Simulation summary

Crystal	Space group	Theory	Remark	Result
Cd2MgS3	P3m1	PET-OMAD-S (machine-learned potential)	-	bulk modulus 58 GPa
CsCl-type CuPd	-	r2SCAN meta-GGA	doubtful	density of states within about 0.2 eV of the Fermi level 0.574 states/eV per atom